At the GGA-PBEsol level, Ni5Ag3 (Pmm2, orthorhombic) shows a volume of the conventional unit cell of 102.1 Å³ and a number of formula units Z of 1.

At the r²SCAN level, Cd3Hg4S3Se4 (R3m, rhombohedral) shows a conventional cell volume (hexagonal axes) of 938.8 Å³ and a number of atoms in the cell of 42.

According to GGA-PBEsol, niobium phosphide (I4_1md, tetragonal) has a cell volume (Z = 4) of 124.3 Å³.

According to GGA-PBEsol, Al2InGa3As6 (P31m, trigonal) has a unit cell volume of 285.0 Å³ and a number of atoms in the cell of 12.

According to r²SCAN+D3(BJ), ScBiAs2Se4Te2 (Cm, monoclinic) has a unit cell volume of 540.0 Å³, a number of formula units Z of 2 and a volume per atom of 27.00 Å³.

At the GGA-PBEsol level, Li3AgI4 (Fmm2, orthorhombic) shows a unit cell volume of 1027 Å³ and a number of atoms in the cell of 32.

At the GGA-PBE level, MgSn5As4 (P-42m) shows a volume of the unit cell (10 atoms) of 305.4 Å³.

At the r²SCAN+U level, Bi2MnO6 (P-31c, trigonal) shows a volume of the unit cell (18 atoms) of 238.7 Å³.